Calculated properties

Calculations on cubic gallium antimonide with DFT (LDA) yield a unit cell volume of 222.3 Å³ and a number of formula units Z of 4.
Calculations on trigonal zinc metavanadate (No. 147) with r²SCAN+U yield a volume of the unit cell (9 atoms) of 92.16 Å³.
Calculations on orthorhombic Co$_{4}$IrPd$_{3}$ (No. 71) with MACE-MPA-0 (machine-learned potential) yield a unit cell volume (Z = 2) of 211.6 Å³.
Calculations on tetragonal Al$_{4}$CoNiRu$_{2}$ (No. 99) with DFT-HSE06 yield a cell volume (8 atoms) of 99.09 Å³ and a volume per atom of 12.39 Å³.
With DFT-PBEsol, we obtain for Ge2Sn3 (R3m) a unit-cell volume (hexagonal axes, 30 atoms) of 896.6 Å³ and a volume per atom of 29.89 Å³.
With DFT-HSE06, we obtain for Y3PtGa3Si2 (P-62m) a volume of the unit cell of 172.8 Å³ and a number of formula units Z of 1.
Calculations on cubic AgHgPd$_{2}$ (No. 225) with DFT (LDA) yield a unit cell volume of 252.6 Å³ and a number of formula units Z of 4.
Calculations on rhombohedral F$_{6}$WZn (No. 148) with r²SCAN+U yield a volume of the conventional unit cell (hexagonal axes, Z = 3) of 316.8 Å³.
Calculations on tetragonal HfNi$_{2}$Si$_{2}$ (No. 139) with MACE-MPA-0 (machine-learned potential) yield a cell volume of 136.4 Å³, a number of formula units Z of 2 and a volume per atom of 13.64 Å³.
With DFT-PBEsol, we obtain for tetragonal indium(III) telluride (No. 109) a volume of the conventional unit cell of 813.4 Å³ and a number of formula units Z of 4.
With r²SCAN+rVV10, we obtain for tetragonal Cs$_{2}$Po$_{4}$TaTl (No. 121) a conventional cell volume (Z = 2) of 707.7 Å³.
Calculations on RbAlP (C2/m) with PET-OMat-S+D3(BJ) (machine-learned potential) yield a conventional cell volume (Z = 4) of 300.9 Å³ and a volume per atom of 25.07 Å³.
With DFT-r2SCAN, we obtain for rhombohedral Au$_{8}$Ce$_{3}$In$_{4}$Y (No. 166) a conventional cell volume (hexagonal axes) of 1064 Å³ and a number of formula units Z of 3.
With DFT-r2SCAN, we obtain for NaAc2FeO6 (Fm-3m) (remark: not the ground state) a conventional cell volume of 501.0 Å³, a number of atoms in the cell of 40 and a volume per atom of 12.53 Å³.
With vdW-DF-C09, we obtain for ZnMoO4 (C2/c) a unit-cell volume (Z = 4) of 278.6 Å³.
With PET-MAD-S 1.6 (machine-learned potential), we obtain for orthorhombic MoNSiW (No. 25) a unit cell volume of 51.05 Å³, a number of atoms in the cell of 4 and a volume per atom of 12.76 Å³.
With r²SCAN+rVV10, we obtain for triclinic C$_{10}$H$_{12}$IN$_{3}$ (No. 2) a unit-cell volume (Z = 2) of 550.2 Å³.
Calculations on W3Re3Be2Si (P-62m) with DFT-r2SCAN yield a unit cell volume of 119.6 Å³, a number of atoms in the cell of 9 and a volume per atom of 13.29 Å³.
With DFT-r2SCAN, we obtain for hexagonal C$_{6}$Ge$_{2}$Mo$_{2}$Zr$_{5}$ (No. 194) a cell volume V (Z = 2) of 409.8 Å³.
With DFT-r2SCAN, we obtain for Y3Pt (Pnma) a volume of the conventional unit cell (16 atoms) of 448.8 Å³.
With MACE-MPA-0 (machine-learned potential), we obtain for cubic CoMnMoZn (No. 216) a volume of the conventional unit cell of 205.5 Å³, a number of formula units Z of 4 and a volume per atom of 12.84 Å³.
Calculations on tetragonal MnPt$_{2}$Sc (No. 139) with DFT-PBEsol yield a volume of the conventional unit cell (8 atoms) of 124.4 Å³.
With DFT-r2SCAN, we obtain for rhombohedral ThCm$_{2}$O$_{5}$ (No. 166) a volume of the conventional unit cell (hexagonal axes) of 357.6 Å³ and a number of atoms in the cell of 24.
With DFT-r2SCAN, we obtain for rhombohedral As$_{2}$B$_{4}$PSb (No. 160) a unit-cell volume (hexagonal axes, Z = 3) of 342.0 Å³.